ZnSbTe (Pmn21) by PET-OMat-S (machine-learned potential) => cell volume V (Z = 2) 164.3 Å³
rhombohedral AlBiSe2Te (R3m, #160) by DFT (LDA) => unit-cell volume (hexagonal axes, Z = 3) 386.8 Å³
Cd2SnGeP4 (Aem2) by DFT-PBEsol => conventional cell volume (32 atoms) 758.2 Å³
hexagonal Al3PtIr2Ti3 (P-62m, #189) by SevenNet-l3i5 (machine-learned potential) => cell volume V (Z = 1) 137.7 Å³